DFT results

crystal & symmetry & functional & result \\
\hline
BeAg2SiTe4 & I-42m & SCAN0 & cell volume (Z = 2) 442.2 Å³ \\
CsIr4Ga2Si2 & I4/mmm & r²SCAN+rVV10 & cell volume (18 atoms) 343.8 Å³; volume per atom 19.10 Å³ \\
ferrous sulfide (FeS) & P63/mmc & PET-OMat-S (machine-learned potential) & cell volume (4 atoms) 48.91 Å³ \\
NiIn2 & Fm-3m & OFR2 & cell volume 230.6 Å³; number of formula units Z 4 \\
Bi6O8S & R-3 & DFT (PBEsol) & cell volume (hexagonal axes, Z = 3) 787.8 Å³ \\
palladium thiophosphate (Pd3P2S8) & P-3m1 & DFT (PBEsol) & cell volume 302.9 Å³; number of formula units Z 1 \\
Re9Al8Si10 & P4/nmm & DFT (r2SCAN) & cell volume (54 atoms) 724.7 Å³ \\
La2ZrTiGe2 & Immm & DFT (PBEsol) & cell volume 279.1 Å³; number of formula units Z 2; volume per atom 23.26 Å³ \\